Computed values

Crystal & Symmetry & Theory & Remark & Result \\
\hline
tetragonal SrYCoO4 & I4mm & r²SCAN and r²SCAN+U & signs depend on the cell's orientation & EO coefficient r13 6.32 pm/V; EO coefficient r51 3.71 pm/V; EO coefficient r33 -0.18 pm/V \\
triclinic ZnGa2TeSe3 & P1 & r²SCAN and r²SCAN+rVV10 & signs depend on the cell's orientation & EO coefficient r41 3.74 pm/V; EO coefficient r63 3.68 pm/V; EO coefficient r52 3.66 pm/V; EO coefficient r23 1.04 pm/V; EO coefficient r11 0.95 pm/V; EO coefficient r53 0.84 pm/V \\
orthorhombic Pb15TiO17 & Pmm2 & r²SCAN and r²SCAN+rVV10 & signs depend on the cell's orientation & EO coefficient r51 1.06 pm/V; EO coefficient r23 0.86 pm/V; EO coefficient r13 0.65 pm/V; EO coefficient r42 0.59 pm/V; EO coefficient r33 0.41 pm/V \\
Ag2ZnSiO4 & I-4 & r2SCAN & signs depend on the cell's orientation & EO coefficient r63 6.11 pm/V; EO coefficient r41 4.10 pm/V; EO coefficient r13 -0.50 pm/V; EO coefficient r51 0.31 pm/V \\
orthorhombic CdBeO2 & Pna21 & r2SCAN & signs depend on the cell's orientation & EO coefficient r33 2.18 pm/V; EO coefficient r13 -2.09 pm/V; EO coefficient r51 -1.88 pm/V; EO coefficient r23 -0.96 pm/V; EO coefficient r42 -0.72 pm/V \\
Tl2CdSnTe4 & I-42m & r²SCAN and r²SCAN+rVV10 & signs depend on the cell's orientation & EO coefficient r41 4.79 pm/V; EO coefficient r63 2.42 pm/V \\
hexagonal InGaS3 & P61 & r2SCAN & signs depend on the cell's orientation & EO coefficient r33 1.36 pm/V; EO coefficient r13 -0.70 pm/V; EO coefficient r51 -0.66 pm/V; EO coefficient r41 0.06 pm/V \\
monoclinic Pb4TiO6 & Cc & r2SCAN & signs depend on the cell's orientation & EO coefficient r53 -0.53 pm/V; EO coefficient r42 -0.25 pm/V; EO coefficient r51 0.24 pm/V; EO coefficient r21 -0.04 pm/V \\
rhombohedral Cu3VTe3S & R3m & r2SCAN & signs depend on the cell's orientation & EO coefficient r33 -1.16 pm/V; EO coefficient r22 -0.98 pm/V; EO coefficient r13 0.38 pm/V; EO coefficient r51 -0.24 pm/V \\
cubic Na3SbS4 & I-43m & r2SCAN & signs depend on the cell's orientation & EO coefficient r41 -3.50 pm/V \\
orthorhombic MgCd2S3 & Cmc21 & r2SCAN & signs depend on the cell's orientation & EO coefficient r33 -2.16 pm/V; EO coefficient r23 1.19 pm/V; EO coefficient r42 1.14 pm/V; EO coefficient r51 1.04 pm/V; EO coefficient r13 1.01 pm/V \\
orthorhombic Pb2Sb2O7 & Ima2 & r2SCAN & signs depend on the cell's orientation & EO coefficient r23 2.11 pm/V; EO coefficient r33 1.54 pm/V; EO coefficient r42 0.95 pm/V; EO coefficient r13 0.40 pm/V; EO coefficient r51 0.21 pm/V \\
monoclinic C8H6CdClN3O3S & P21 & r²SCAN and r²SCAN+rVV10 & signs depend on the cell's orientation & EO coefficient r41 -0.56 pm/V; EO coefficient r61 0.55 pm/V; EO coefficient r12 -0.43 pm/V; EO coefficient r43 -0.23 pm/V; EO coefficient r52 0.20 pm/V; EO coefficient r63 -0.06 pm/V \\
triclinic BaYMgNbO6 & P1 & r2SCAN & signs depend on the cell's orientation & EO coefficient r13 0.39 pm/V; EO coefficient r12 0.37 pm/V; EO coefficient r41 -0.27 pm/V; EO coefficient r32 -0.23 pm/V; EO coefficient r52 -0.19 pm/V; EO coefficient r53 0.03 pm/V \\
rhombohedral CdZnTeSe & R3m & r²SCAN and r²SCAN+rVV10 & signs depend on the cell's orientation & EO coefficient r33 3.86 pm/V; EO coefficient r22 -3.45 pm/V; EO coefficient r51 -2.60 pm/V; EO coefficient r13 -2.51 pm/V \\
monoclinic Ca11Al14O32 & C2 & r2SCAN & signs depend on the cell's orientation & EO coefficient r32 0.13 pm/V; EO coefficient r43 0.03 pm/V \\